Calculated properties

formula	symmetry	case	functional	remark	result
PbZnSeTe	-	2D slab, two layers, turned 180°, Se over Zn	r2SCAN+D3(BJ)	doubtful	ionization potential (IP) 5.6 eV
MnS2	-	sheet	r2SCAN+rVV10	-	ionization potential (IP) 6.0 eV
AgInTeS(110)	I2₁2₁2₁	S-terminated, with AgIn beneath, from the bulk band edges	r2SCAN+rVV10	-	surface ionization potential (IP) 5.7 eV
CsSbClF3	I-42m	(100) surface, ending in half a plane of F over half a plane of F and Sb2Cl, from the bulk band edges	HSE06	-	surface ionization potential (IP) 6.8 eV
Ag₂BiSbSe₄(110)	Imma	5.7 Å film	HSE06	-	surface ionization potential (IP) 5.0 eV
ordered Hg₀.₁₂₅Cd₀.₈₇₅In₂Br₄(101̄)	C2/m	-	r2SCAN	-	surface ionization potential (IP) 5.6 eV
Rb₂PdCl₃I(110)	Amm2	10.3 Å film	r2SCAN	-	surface ionization potential (IP) 5.3 eV
SrNi₂F₆(101̄0)	P3̄1m	Ni-terminated, with 2 F beneath, from the bulk band edges	HSE06	-	surface ionization potential (IP) 8.2 eV
HfV₂SnS₈	Pm	2D slab, 2 layers	HISS	-	surface ionization potential (IP) 6.9 eV
SrBr₂·H₂O(100)	Pnma	Br-terminated, with BrH beneath, from the bulk band edges	HSE06	-	surface ionization potential (IP) 7.6 eV
ordered Sb₂Se₀.₅Te₂.₅	-	2D slab	PBEsol	-	ionization potential (IP) 4.9 eV
RaMo₃O₁₀(100)	P2₁/c	-	r2SCAN	-	surface ionization potential (IP) 7.5 eV
Al₂(B₃O₇)(OH)	Pnma	(001) surface plane, O-terminated, with 2 Al beneath, from the bulk band edges	HSE06	-	surface ionization potential (IP) 8.7 eV
Lu₃Ga₅O₁₂(110)	Ia3̄d	-	r2SCAN+rVV10	-	surface ionization potential (IP) 6.0 eV
Ag2Mg5Cd3I18	P321	(0001) surface	r2SCAN+rVV10	-	surface ionization potential (IP) 6.5 eV
BiNi₂BP₂O₁₀(110)	P2₁/m	-	r2SCAN+U	-	surface ionization potential (IP) 6.5 eV